Simulation summary

LuAlI₄ (P2/c) by DFT-r2SCAN => magnetic moment 0.00 μB per atom
CsFeO₂ (I4̄) by r²SCAN+U => magnetic moment 0.00 μB per atom
Cs2PdCl4F (I4/mmm) by DFT-PBEsol => magnetic moment 0.00 μB per atom
Li4RhO4 (P42/mnm) by DFT-r2SCAN => magnetic moment 0.33 μB per atom
Ca₈Si₁₉O₄₀F₁₂ (P1) by DFT-r2SCAN => magnetic moment 0.00 μB per atom
palmierite-type Sr₃(PO₄)₂ by r²SCAN+rVV10 => magnetic moment 0.00 μB per atom
Co3Al (P-3m1) by DFT-PBE => magnetic moment 0.00 μB per atom
KTaP2O6(P2O7) (P212121) by DFT-r2SCAN => magnetic moment 0.00 μB per atom
Tm₆TlIn (Fm3̄m) by DFT-r2SCAN (remark: 4f moments left out) => magnetic moment 0.39 μB per atom
Cs2CdGeI6 (R3m) by DFT-r2SCAN => magnetic moment 0.00 μB per atom
Cs4HgTeF4 (P-1) by rev-vdW-DF2 => magnetic moment 0.00 μB per atom
Ca₂MgSnN (P4/mmm) by r²SCAN+rVV10 => magnetic moment 0.00 μB per atom
BiAsO4 (Pmn21) by DFT-r2SCAN => magnetic moment 0.00 μB per atom
TiPdGe (Pnma) by DFT-r2SCAN => magnetic moment 0.00 μB per atom
IBr₂Cl₅ (P1) by rVV10 => magnetic moment 0.00 μB per atom
Rb₂KCrO₄ (P2₁) by r²SCAN+U (remark: the magnetic order is undecided) => magnetic moment 0.12 μB per atom
La₂Ni₂Br (Ama2) by DFT-PBEsol => magnetic moment 0.00 μB per atom
La₂ThIn (P4/mmm) by DFT-r2SCAN => magnetic moment 0.00 μB per atom
Li₈Ca₃MgF₁₆ (I4/mmm) by DFT-r2SCAN => magnetic moment 0.00 μB per atom
Cu₂TiS₄ (P3̄m1) by DFT-r2SCAN (remark: the magnetic order is undecided) => magnetic moment 0.08 μB per atom
RbSnCl2F (Cmcm) by r²SCAN+rVV10 => magnetic moment 0.00 μB per atom
Zn₄AlPS₄ (I4̄) by DFT-r2SCAN => magnetic moment 0.00 μB per atom
KBr₃ (Pnma) by DFT-r2SCAN => magnetic moment 0.00 μB per atom
Li2CoO3 (C2/m) by r²SCAN+U => magnetic moment 0.00 μB per atom
(NH4)2B4O7·H2O (C2) by DFT-r2SCAN => magnetic moment 0.00 μB per atom
NaBeN (P4/nmm) by DFT-r2SCAN => magnetic moment 0.00 μB per atom
Be₂HCl₃ (Cmcm) by r²SCAN+rVV10 => magnetic moment 0.00 μB per atom
KLiTe (P4/nmm) by r²SCAN+rVV10 => magnetic moment 0.00 μB per atom
NaCrSnS4 (Pm) by DFT-r2SCAN => magnetic moment 0.00 μB per atom
Sc₂B₂O₅F₂ (I4̄2m) by DFT-r2SCAN => magnetic moment 0.00 μB per atom
CoTh₂N₃ (Immm) by DFT-r2SCAN => magnetic moment 0.00 μB per atom
ZnInIO₆ (P4₂nm) by r²SCAN+rVV10 => magnetic moment 0.00 μB per atom